V$_{4}$FeNi in P4/mmm
functional: DFT (LDA)
net moment: 0.00 μB/formula unit

Y$_{4}$MgPt in F$\bar{4}$3m
functional: DFT-r2SCAN
total magnetic moment: 0.49 μB/formula unit

Ni$_{2}$V$_{2}$O$_{7}$ (nickel pyrovanadate) in P2$_{1}$/c
functional: r2SCAN+U
remark: the magnetic order is undecided
magnetic moment: 0.00 μB per formula unit

Heusler Co$_{2}$TiSi
functional: PBE0
magnetic moment per formula unit: 2.0 μB

YHg$_{3}$ in P6$_{3}$/mmc
functional: DFT-PBE
total spin moment: 0.00 μB/formula unit

ZrRuSi in P$\bar{6}$2m
functional: r2SCAN+rVV10
total spin moment: 0.00 μB per formula unit

Co$_{3}$PtGa$_{4}$ in P4/mmm
functional: DFT-r2SCAN
magnetic moment per formula unit: 0.3 μB

Tl2HgSiTe4 in I-42m
functional: r2SCAN+rVV10
net magnetic moment per formula unit: 0.00 μB

LiCrOF3 in P21
functional: DFT-r2SCAN
remark: another spin order may be lower
net moment per formula unit: 2.00 μB

A-site-ordered perovskite CaCu$_{3}$Mn$_{4}$O$_{12}$
functional: r2SCAN+U
magnetic moment per formula unit: 9.0 μB

Pd$_{6}$AgAu in P4/mmm
functional: DFT-r2SCAN
total spin moment: 1.0 μB per formula unit

AgMoF$_{8}$ in P4$_{2}$/m
functional: r2SCAN+U
net moment: 0.00 μB per formula unit

BaIn$_{2}$Sn$_{2}$Sb$_{2}$ in R$\bar{3}$m
functional: DFT-r2SCAN
magnetic moment: 0.00 μB per formula unit

Ti6Si2B in P-62m
functional: DFT-r2SCAN
net moment: 0.00 μB per formula unit

BaSnRu2O6 in P4/mmm
functional: DFT-PBE
remark: another spin order may be lower
net magnetic moment: 2.95 μB/formula unit

Ta$_{2}$VFe in P4/mmm
functional: DFT-r2SCAN
net moment: 0.27 μB per formula unit